Task: estimate the BEEF-vdW result for IrTi5 in P4/mmm.
Answer: cell volume (Z = 1) 98.62 Å³

Q: What does SevenNet-l3i5+D3(BJ) (machine-learned potential) give for BiCdBaF in P4/nmm?
A: The unit-cell volume is 214.9 Å³ and the number of formula units Z is 2.

Q: What does DFT (PBE) give for TiSe2O6 in P21/c?
A: The cell volume is 272.2 Å³, the number of atoms in the cell is 18 and the volume per atom is 15.12 Å³.

Q: What does MACE-MPA-0 (machine-learned potential) give for Heusler MnCo2Si in Fm-3m?
A: The cell volume V (Z = 4) is 176.2 Å³.

Task: estimate the r²SCAN+U result for MnCaO2Cl in C2/m.
Answer: unit cell volume (20 atoms) 324.4 Å³ and volume per atom 16.22 Å³

Task: estimate the rMS-RPBEl result for GeSi5C5Sn in P3m1.
Answer: volume of the unit cell (12 atoms) 153.0 Å³ and volume per atom 12.75 Å³

Task: estimate the PET-OMat-S (machine-learned potential) result for SnCd3S2Te2 in P4/mmm.
Answer: cell volume 209.5 Å³, number of atoms in the cell 8 and volume per atom 26.19 Å³

Q: What does DFT (PBEsol) give for V3SiGe5 in C2?
A: The volume of the unit cell (18 atoms) is 251.9 Å³.

Q: What does DFT (r2SCAN) give for Nb2EuRa3O9 in P-3m1?
A: The unit cell volume is 236.0 Å³ and the number of atoms in the cell is 15.

Task: estimate the DFT (r2SCAN) result for Ti2Si in P-62m.
Answer: conventional cell volume (9 atoms) 140.9 Å³

Task: estimate the r²SCAN+D4 result for Ga2SO9TeH2 in P21/m.
Answer: unit cell volume (30 atoms) 338.4 Å³ and volume per atom 11.28 Å³

Q: What does DFT (r2SCAN) give for GaInS3 in P63/mmc?
A: The unit cell volume is 211.5 Å³, the number of atoms in the cell is 10 and the volume per atom is 21.15 Å³.

Task: estimate the DFT (r2SCAN) result for Ni8H7 in Fm-3m.
Answer: volume of the unit cell (Z = 4) 390.6 Å³

Task: estimate the DFT (r2SCAN) result for Sc4Ca in I4/mmm.
Answer: conventional cell volume 279.6 Å³, number of formula units Z 2 and volume per atom 27.96 Å³

Q: What does DFT (r2SCAN) give for RhMoV2 in P4/mmm?
A: The cell volume V (Z = 1) is 55.72 Å³.

Q: What does MACE-MPA-0 (machine-learned potential) give for Ba2H3NO6 in P-62m?
A: The cell volume is 165.8 Å³ and the number of formula units Z is 1.

Q: What does r²SCAN+rVV10 give for Ti3Au2NiGaAl2 in Amm2?
A: The cell volume is 277.5 Å³ and the number of atoms in the cell is 18.

Task: estimate the DFT (r2SCAN) result for Cu3La in Pnma.
Answer: unit-cell volume 280.6 Å³ and number of atoms in the cell 16

Task: estimate the DFT (r2SCAN) result for PrNiIn2 in Cmcm.
Answer: volume of the unit cell 1767 Å³ and number of atoms in the cell 80

Task: estimate the DFT (r2SCAN) result for MoHfRbCsN4 in P213.
Answer: cell volume V 665.3 Å³, number of formula units Z 4 and volume per atom 20.79 Å³

Q: What does r²SCAN+rVV10 give for Sc11Co4In9 in Cmmm?
A: The volume of the conventional unit cell (48 atoms) is 949.0 Å³ and the volume per atom is 19.77 Å³.

Task: estimate the DFT (PBEsol) result for ordered Mg0.375Hg0.625S in R3m.
Answer: cell volume (hexagonal axes) 1169 Å³ and number of atoms in the cell 48

Q: What does DFT (PBEsol) give for cubic SnSrO3?
A: The cell volume (Z = 1) is 67.00 Å³.

Task: estimate the vdW-DF3-opt1 result for GaLiS2 in Cm.
Answer: cell volume 141.7 Å³ and number of formula units Z 2

Q: What does DFT (PBEsol) give for MgCu2SiOTe3 in Cm?
A: The volume of the unit cell is 348.4 Å³, the number of formula units Z is 2 and the volume per atom is 21.78 Å³.

Task: estimate the DFT (r2SCAN) result for PdCoSi in F-43m.
Answer: unit cell volume (12 atoms) 162.7 Å³

Task: estimate the SevenNet-l3i5 (machine-learned potential) result for BiAlBa2O6 in Fm-3m.
Answer: volume of the conventional unit cell 562.1 Å³ and number of atoms in the cell 40

Task: estimate the PET-OMat-S+D3(BJ) (machine-learned potential) result for GaAl3AsSb3 in R3m.
Answer: volume of the conventional unit cell (hexagonal axes) 657.7 Å³ and number of formula units Z 3

Q: What does DFT (r2SCAN) give for CuAgPt in I4mm?
A: The unit cell volume (6 atoms) is 87.71 Å³ and the volume per atom is 14.62 Å³.

Q: What does PET-OMAD-S (machine-learned potential) give for Ga4As3Bi in Amm2?
A: The unit cell volume (16 atoms) is 396.6 Å³.

Q: What does r²SCAN+SOC give for GaIn5As4Sb2 in P3m1?
A: The cell volume (12 atoms) is 356.5 Å³ and the volume per atom is 29.71 Å³.

Task: estimate the DFT (r2SCAN) result for NbSnSrN3 in P2/c.
Answer: unit cell volume 397.9 Å³ and number of formula units Z 4